## Zn3As2O6 [Pbam]
r²SCAN results
static dielectric constant: 6.7

## O3 Sc2 [C2/m, monoclinic], on the lattice of Ga2O3
r²SCAN results
remark: doubtful: a control may not isolate what it is meant to, or may not be quite as described
static dielectric constant: 13.8
measured: unstrained O3 Sc2 (phase not stated): static permittivity 14 (single crystal, 298 K, 50 Hz to 50 kHz)